{"compound": "WRh2Ni", "space_group": "Amm2", "method": "PET-OMat-S (machine-learned potential)", "mean atomic volume [Å^3/atom]": 13.6}
{"compound": "BaSrMgB2S6", "space_group": "Cm, no. 8", "system": "(100) plane strained biaxially by +2%", "method": "r2SCAN", "mean atomic volume [Å^3/atom]": 22.5}
{"compound": "CaLaAsSe", "space_group": "R3m, no. 160", "method": "r2SCAN+rVV10", "mean atomic volume [Å^3/atom]": 28.0}
{"compound": "PtCu intermetallic", "space_group": "P4/mmm, no. 123", "method": "r2SCAN", "mean atomic volume [Å^3/atom]": 13.5}
{"compound": "barium palladium indium silicide (BaPd2InSi)", "space_group": "P4/nmm, no. 129", "method": "r2SCAN", "mean atomic volume [Å^3/atom]": 21.9}
{"compound": "MnFe2ZnN", "space_group": "P4/mmm", "method": "r2SCAN", "mean atomic volume [Å^3/atom]": 11.4}
{"compound": "aluminum titanium nitride (AlTiN2)", "space_group": "P4/mmm, no. 123", "method": "r2SCAN", "mean atomic volume [Å^3/atom]": 9.0}
{"compound": "CsMgCuSe2", "space_group": "Cmme", "method": "PBEsol", "mean atomic volume [Å^3/atom]": 27.7}